euclase (BeAlSiO₅H), ion: Li, by: interstitial, directions: 1 by r2SCAN (on a learned potential's structures, which DFT didn't relax again where its forces were small, with any size correction from that potential's own relaxations) => interstitial Li migration barrier along the lowest-energy path 0.55 eV